CsRbMg4Hg4As6 (Fmmm) by hybrid DFT (HSE06) -> volume of the conventional unit cell 1739 Å³, number of formula units Z 4
Lu4P2S3 (Cm) by DFT (r2SCAN) -> volume of the conventional unit cell 414.5 Å³, number of formula units Z 2, volume per atom 23.03 Å³
tetragonal Pb4HgTe5 (I4/mmm, No. 139) by DFT (PBEsol) -> volume of the conventional unit cell 644.9 Å³, number of formula units Z 2
monoclinic LaWN3 (lanthanum tungsten nitride) (Pm, No. 6) by DFT (PBEsol) -> volume of the conventional unit cell (Z = 1) 63.75 Å³, volume per atom 12.75 Å³
rhombohedral SnSi5C6 (R3, No. 146) by GFN1-xTB (tight binding) -> volume of the conventional unit cell (hexagonal axes) 416.7 Å³, number of formula units Z 3, volume per atom 11.57 Å³
CsKWO2F4 (Cm) by r2SCAN+D3(BJ)-ATM -> volume of the conventional unit cell 316.7 Å³, number of formula units Z 2
tetragonal PtAu4Cu5 (P4/mmm, No. 123) by EAM (force field) -> volume of the conventional unit cell 141.1 Å³, number of formula units Z 1
hexagonal Pr2YFe13C2 (P6/mmm, No. 191) by DFT (PBE) -> volume of the conventional unit cell (18 atoms) 245.2 Å³
hexagonal KMo3S3 (P6_3/m, No. 176) by DFT (PBEsol) -> volume of the conventional unit cell 291.2 Å³, number of atoms in the cell 14, volume per atom 20.80 Å³
LuAl2Ga2N5 (R3m) by DFT (r2SCAN) -> volume of the conventional unit cell (hexagonal axes) 358.4 Å³, number of formula units Z 3
monoclinic Ga2Te3 (gallium(III) telluride) (Cc, No. 9) by AM05 -> volume of the conventional unit cell (20 atoms) 631.2 Å³
hexagonal Sr3CoC3N3 (P6_3/m, No. 176) by hybrid DFT (HSE06) -> volume of the conventional unit cell (Z = 2) 350.9 Å³
monoclinic Ca2O2Cl3 (C2/m, No. 12) by hybrid DFT (HSE06) -> volume of the conventional unit cell (Z = 2) 324.6 Å³
orthorhombic HfNi2Ru4Zn (Amm2, No. 38) by r2SCAN+rVV10 -> volume of the conventional unit cell (Z = 2) 216.3 Å³
ScTaPd6 (P4/mmm) by DFT (r2SCAN) -> volume of the conventional unit cell (Z = 1) 123.2 Å³
HfMoSe4 (Cm) by r2SCAN+D3(BJ) -> volume of the conventional unit cell (12 atoms) 267.4 Å³